TaNbCo₅Ni (space group P4/mmm) by PBEsol+DMFT → Sommerfeld parameter γ 27.472 mJ/(mol K²)
La₄Zn₂In (space group R-3m) by r2SCAN → energy above the hull (EAH) 95 meV/atom, cohesive energy 3.31 eV atom⁻¹, electronic DOS g(EF) 0.86 per eV per atom, unenhanced Sommerfeld coefficient γ 14.21 mJ/(mol K²), D_calc 6.38 g/cm³
galena (lead sulphide) (PbS) (space group Fm-3m) by PBEsol → coefficient of linear expansion at 300 K averaged over the three principal axes 19.78 ppm/°C, thermodynamic Grüneisen parameter γth at 300 K 2.302, Cp at 300 K 50.32 J/(mol K), entropy at 298.15 K 89.58 J/(mol K); vs measured: linear thermal expansion coefficient 20.3 10⁻⁶/K (300 K), Grüneisen parameter 1.98 (polycrystal, 320 K), heat capacity 49.5 J/(mol K) (298 K), standard entropy 91.3 J/(mol K) (cubic, 298 K)
CuAlTeS (space group Cc) by r2SCAN → CV at 50 K 29.2 J/(mol K), CV at 100 K 56.4 J/(mol K), CV at 200 K 81.6 J/(mol K), CV at 298 K 90.4 J/(mol K), CV at 600 K 97.2 J/(mol K), CV at 1000 K 98.8 J/(mol K)
BaPt3Ge3 (space group Pm-3n) by r2SCAN → energy above the hull (EAH) 101 meV/atom, cohesive energy 5.03 eV atom⁻¹, electronic DOS g(EF) 0.48 per eV per atom, unenhanced Sommerfeld coefficient γ 7.91 mJ/(mol K²), D_calc 9.60 g/cm³, E_form (SOC) -0.615 eV atom⁻¹
chalcopyrite silver aluminum disulfide (AgAlS2) by PBEsol → coefficient of linear expansion at 300 K averaged over the three principal axes 4.457 ppm/°C, thermodynamic Grüneisen parameter γth at 300 K 0.565, Cp at 300 K 87.92 J/(mol K), entropy at 298.15 K 124.64 J/(mol K)
YIrGe₂ (space group Immm) by r2SCAN → CV at 50 K 31.6 J/(mol K), CV at 100 K 66.8 J/(mol K), CV at 200 K 88.8 J/(mol K), CV at 298 K 94.8 J/(mol K), CV at 600 K 98.4 J/(mol K), CV at 1000 K 99.2 J/(mol K)
Hf₂CuGa₂ (space group C2/m) by r2SCAN → energy above the hull (EAH) 14 meV/atom, cohesive energy 4.97 eV atom⁻¹, electronic DOS g(EF) 0.34 per eV per atom, unenhanced Sommerfeld coefficient γ 3.95 mJ/(mol K²), D_calc 10.99 g/cm³, E_form (SOC) -0.507 eV atom⁻¹
La₂B₈O₁₅ (space group P2/c) by r2SCAN → CV at 50 K 30 J/(mol K), CV at 100 K 92 J/(mol K), CV at 200 K 217 J/(mol K), CV at 298 K 325 J/(mol K), CV at 600 K 503 J/(mol K), CV at 1000 K 572 J/(mol K)
BaMg₂Au₄Al (space group R-3m) by r2SCAN → energy above the hull (EAH) 90 meV/atom, cohesive energy 3.43 eV atom⁻¹, electronic DOS g(EF) 0.39 per eV per atom, unenhanced Sommerfeld coefficient γ 7.36 mJ/(mol K²), D_calc 9.51 g/cm³, E_form (SOC) -0.598 eV atom⁻¹
MoPt₆Ni₅(001) surface (space group Immm), t_film = 5.7 Å by PBEsol+DMFT → Sommerfeld parameter γ 62.80 mJ/(mol K²)
Pt₅ZnBi (space group P4/mmm) by r2SCAN → energy above the hull (EAH) 53 meV/atom, cohesive energy 4.84 eV atom⁻¹, electronic DOS g(EF) 0.48 per eV per atom, unenhanced Sommerfeld coefficient γ 7.91 mJ/(mol K²), D_calc 17.08 g/cm³, E_form (SOC) -0.182 eV atom⁻¹